First-principles data

compound, symmetry, case, functional, remark, result, measured
LaYNiPd, Amm2, -, r2SCAN, -, ρ × λ (worst axis) 21.0 ×10⁻¹⁶ Ω m², -
monoclinic NbGaO₂, "P2₁/m, no. 11", -, r2SCAN, -, heat of formation -1.98 eV per atom, -
monoclinic TiCr₂Na₂S₆, "C2/m, no. 12", -, r2SCAN, -, Cr 3d orbital occupancy per atom 4.7; occupied Cr 3d band centre relative to the VBM -2.08 eV; Ti 3d orbital occupancy per atom 2.5; S 3p orbital occupancy per atom 4.8; occupied S 3p band centre relative to the VBM -2.73 eV, -
monoclinic ordered Mg₀.₇₅Zn₀.₂₅O, "Cm, no. 8", "Na(Mg) center (site 1 of 3), on 1 of 12 sublattice sites", r2SCAN, -, net spin magnetisation per cell 1 Bohr magnetons; maximum site-projected spin moment 0.260 Bohr magnetons, -
orthorhombic Pt₁₄IrMn, "Amm2, no. 38", -, r2SCAN, -, Fermi-level density of states 1.51 per eV per atom, -
Nb5GaSb2, I4/mcm, -, r2SCAN, -, bandgap calculated with spin–orbit coupling (SOC) 0.00 eV, -
tetragonal Pa₂Ag₂BaS₇, "I4/mmm, no. 139", -, r²SCAN+SOC, -, SOC-induced valence-band spin splitting 0.00 meV; valence-band spin-splitting coefficient α 0.00 eV Å; magnitude of the conduction-band spin splitting 0.00 meV; CB spin-splitting coefficient α 0.00 eV Å, -
CoC4N2H4Cl2, Cmmm, "sheet, 1 layer", r2SCAN, -, magnetic moment 0.23 Bohr magnetons per atom, -
tetragonal Mo₄ZrNa₄O₁₆, "I4₁/a, no. 88", -, r²SCAN shifted to the HSE06 gap, -, ordinary refractive index at 589 nm 2.00; refractive index for 589 nm light polarised parallel to the c-axis 1.98, -
CsNaBa2I6, R3, -, r²SCAN+rVV10, -, electric field gradient Vzz at Cs 4.45 ×10²¹ V/m²; Cs-site field-gradient asymmetry parameter 0.00; Cs quadrupolar coupling magnitude 0.369 MHz; highest pure quadrupole resonance frequency of cesium 0.079 MHz; electric field gradient Vzz at Na -0.036 ×10²¹ V/m²; Na-site field-gradient asymmetry parameter 0.00, -
cubic Ba₂NaO₆Cl, "Fm-3m, no. 225", -, WC, doubtful: it includes the strain energy of another functional's geometry, heat of formation -1.34 eV per atom, -
orthorhombic Ir₅V₂Ti, "Pbam, no. 55", -, r2SCAN, -, Fermi-level density of states 0.68 per eV per atom, -
hexagonal Sn₂Pt₄YLa, "P-6m2, no. 187", -, r2SCAN, -, B0 124 GPa, -
triclinic C₆H₁₂N₂PdS₄, "P-1, no. 2", pressure: 1.5 GPa, r²SCAN+D3(BJ), -, cell volume per atom 10.0 Å^3/atom, -
Co3GeSe5, P2/m, -, r2SCAN, -, Co 3d orbital occupancy per atom 7.8; Co 3d-band center vs. EF (occupied states) -2.16 eV; Ge 4s orbital occupancy per atom 1.6; Ge 4s-band center vs. EF (occupied states) -8.38 eV; Ge 4p orbital occupancy per atom 2.6; Ge 4p-band center vs. EF (occupied states) -3.39 eV, -
indium beta-alumina (Al₁₁InO₁₇), -, "(10-10) facet, terminated by In (out of InAl₆O₃) over a half layer of O, Al₆O₃ (out of InAl₆O₃) and 2 O", r2SCAN, -, "surface relaxation Δz of the outer In atoms (relative to the slab center, outward positive) 0.25 Å", -
NbN(100) (Fm-3m) on an Y₅Si₃(10-10) (P6₃/mcm) substrate, -, -, r²SCAN+rVV10, -, work of separation per unit area 2.14 J/m2; minimum atom–atom distance between film and substrate 2.29 Å; contact potential difference 0.294 eV, -
hexagonal AlZnSc, "P6₃/mmc, no. 194", -, r2SCAN, -, Sc 3d projected DOS at the Fermi level (states/eV per Sc atom) 1.07; Zn 3d projected DOS at the Fermi level (states/eV per Zn atom) 0.022; Al 3p projected DOS at the Fermi level (states/eV per Al atom) 0.37, -
orthorhombic Lu₂Te₃ (lutetium(III) telluride), "Fddd, no. 70", -, r2SCAN, -, vertical energy gap from the conduction band edge to the next band up 1.10 eV; closest approach in energy of the top valence band to the next lower band around the VBM 0.00 eV; smallest principal effective mass of holes 0.47 m_0; highest hole effective mass in any crystal direction 0.47 m_0; splitting between the spin-up and spin-down valence band maxima 0.00 eV; VB1–VB2 splitting at the VBM 0.00 eV, -
Sc3Hf2N4, C2/m, -, r2SCAN, -, B0 190 GPa, -
monoclinic Ba₂S₃, "C2/c, no. 15", -, r2SCAN, -, density ρ 4.06 g/cm3; E_compound − E_competing phases 75 meV atom⁻¹; cohesion energy 4.49 eV per atom, "Ba2S3 (I41md): density = 4.13 g/cm³ (single crystal, X-ray density, X-ray diffraction)"
P63/mmc V2GaC(0001) on Fm-3m VN(100), -, -, r²SCAN+rVV10, -, work of separation per unit area 3.84 J/m2; minimum atom–atom distance between film and substrate 1.97 Å; contact potential difference 1.10 eV, -
tetragonal Au₂Nb₃, "I4/mmm, no. 139", "(001) plane strained biaxially by +2.4%, remaining dimensions unchanged", HSE06, -, calculated VBM–CBM gap 0.00 eV, -
monoclinic Nb₂Ta₂Hf, "C2/m, no. 12", -, PBEsol, -, heat of formation 0.05 eV per atom, -